compound & space group & method & result \\
\hline
W2Mn3Si & P63/mmc & r²SCAN & zz component of the W electric-field-gradient tensor in its principal axis system -8.59 ×10²¹ V/m²; electric field gradient asymmetry η at the tungsten nucleus 0.00; zz component of the Mn electric-field-gradient tensor in its principal axis system -2.62 ×10²¹ V/m²; electric field gradient asymmetry η at the manganese nucleus 0.20; Mn NQCC (absolute value) 20.9 MHz; frequency of the uppermost Mn NQR line 6.22 MHz \\
Ni6GaAs & P4/mmm & r²SCAN & zz component of the Ga electric-field-gradient tensor in its principal axis system 0.06 ×10²¹ V/m²; electric field gradient asymmetry η at the gallium nucleus 0.00; Ga NQCC (absolute value) 0.249 MHz; frequency of the uppermost Ga NQR line 0.125 MHz; zz component of the As electric-field-gradient tensor in its principal axis system -0.97 ×10²¹ V/m²; electric field gradient asymmetry η at the arsenic nucleus 0.00 \\
FeSi4As4 & P1 & r²SCAN & zz component of the Fe electric-field-gradient tensor in its principal axis system 2.61 ×10²¹ V/m²; electric field gradient asymmetry η at the iron nucleus 0.39 \\
CsRb2CrO4 & I-42m & r²SCAN+U & zz component of the O electric-field-gradient tensor in its principal axis system 3.82 ×10²¹ V/m²; electric field gradient asymmetry η at the oxygen nucleus 0.68; O NQCC (absolute value) 2.37 MHz; frequency of the uppermost O NQR line 0.660 MHz \\
marcasite-type FeP2 & - & r²SCAN & zz component of the Fe electric-field-gradient tensor in its principal axis system -10.9 ×10²¹ V/m²; electric field gradient asymmetry η at the iron nucleus 0.92; zz component of the P electric-field-gradient tensor in its principal axis system -8.17 ×10²¹ V/m²; electric field gradient asymmetry η at the phosphorus nucleus 0.70 \\
double perovskite Cs2BiCuCl6 & Fm-3m & r²SCAN+rVV10 & zz component of the Cs electric-field-gradient tensor in its principal axis system 0.00 ×10²¹ V/m²; zz component of the Bi electric-field-gradient tensor in its principal axis system 0.00 ×10²¹ V/m²; zz component of the Cu electric-field-gradient tensor in its principal axis system 0.00 ×10²¹ V/m²; zz component of the Cl electric-field-gradient tensor in its principal axis system 12.8 ×10²¹ V/m²; electric field gradient asymmetry η at the chlorine nucleus 0.00; Cl NQCC (absolute value) 25.3 MHz \\
BaCu4TiO(PO4)4 & P4/nmm & r²SCAN+U & zz component of the P electric-field-gradient tensor in its principal axis system 1.96 ×10²¹ V/m²; electric field gradient asymmetry η at the phosphorus nucleus 0.23 \\
YTiSi & P4/nmm & r²SCAN & zz component of the Y electric-field-gradient tensor in its principal axis system -3.08 ×10²¹ V/m²; electric field gradient asymmetry η at the yttrium nucleus 0.00; zz component of the Ti electric-field-gradient tensor in its principal axis system -0.83 ×10²¹ V/m²; electric field gradient asymmetry η at the titanium nucleus 0.00; Ti NQCC (absolute value) 4.97 MHz; frequency of the uppermost Ti NQR line 1.06 MHz \\
Er6CoTe2 & Amm2 & r²SCAN+rVV10 & zz component of the Co electric-field-gradient tensor in its principal axis system 5.44 ×10²¹ V/m²; electric field gradient asymmetry η at the cobalt nucleus 0.56; Co NQCC (absolute value) 55.3 MHz; frequency of the uppermost Co NQR line 11.5 MHz; zz component of the Te electric-field-gradient tensor in its principal axis system -9.96 ×10²¹ V/m²; electric field gradient asymmetry η at the tellurium nucleus 0.20 \\
Ba2Rh4SnSb3 & P-4m2 & r²SCAN & zz component of the Ba electric-field-gradient tensor in its principal axis system 2.29 ×10²¹ V/m²; electric field gradient asymmetry η at the barium nucleus 0.44; Ba NQCC (absolute value) 13.0 MHz; frequency of the uppermost Ba NQR line 6.73 MHz; zz component of the Sn electric-field-gradient tensor in its principal axis system -13.8 ×10²¹ V/m²; electric field gradient asymmetry η at the tin nucleus 0.00 \\
CoNi2PdAl4 & R-3m & r²SCAN & zz component of the Co electric-field-gradient tensor in its principal axis system -0.42 ×10²¹ V/m²; electric field gradient asymmetry η at the cobalt nucleus 0.00; Co NQCC (absolute value) 4.31 MHz; frequency of the uppermost Co NQR line 0.924 MHz; zz component of the Ni electric-field-gradient tensor in its principal axis system 0.29 ×10²¹ V/m²; electric field gradient asymmetry η at the nickel nucleus 0.00 \\
Cu6NbVSe8 & P-42m & r²SCAN & zz component of the Nb electric-field-gradient tensor in its principal axis system 0.32 ×10²¹ V/m²; electric field gradient asymmetry η at the niobium nucleus 0.00; Nb NQCC (absolute value) 2.48 MHz; frequency of the uppermost Nb NQR line 0.413 MHz; zz component of the V electric-field-gradient tensor in its principal axis system -0.187 ×10²¹ V/m²; electric field gradient asymmetry η at the vanadium nucleus 0.00 \\
Y3Sc2Ga3O12 & Ia-3d & r²SCAN & zz component of the Ga electric-field-gradient tensor in its principal axis system -4.74 ×10²¹ V/m²; electric field gradient asymmetry η at the gallium nucleus 0.00; Ga NQCC (absolute value) 19.6 MHz; frequency of the uppermost Ga NQR line 9.80 MHz; zz component of the O electric-field-gradient tensor in its principal axis system 5.60 ×10²¹ V/m²; electric field gradient asymmetry η at the oxygen nucleus 0.26 \\
ZrPd2Au2 & C2/m & r²SCAN & zz component of the Zr electric-field-gradient tensor in its principal axis system -1.92 ×10²¹ V/m²; electric field gradient asymmetry η at the zirconium nucleus 0.55; Zr NQCC (absolute value) 8.15 MHz; frequency of the uppermost Zr NQR line 2.32 MHz \\
Zn2ScO2(PO4) & C2/c & r²SCAN & zz component of the Zn electric-field-gradient tensor in its principal axis system -7.67 ×10²¹ V/m²; electric field gradient asymmetry η at the zinc nucleus 0.70; Zn NQCC (absolute value) 22.6 MHz; frequency of the uppermost Zn NQR line 6.29 MHz; zz component of the Sc electric-field-gradient tensor in its principal axis system 5.47 ×10²¹ V/m²; electric field gradient asymmetry η at the scandium nucleus 0.31 \\
C6H5K2NaO7 & P-1 & r²SCAN+rVV10 & zz component of the Na electric-field-gradient tensor in its principal axis system -0.39 ×10²¹ V/m²; electric field gradient asymmetry η at the sodium nucleus 0.82; Na NQCC (absolute value) 0.980 MHz; frequency of the uppermost Na NQR line 0.542 MHz \\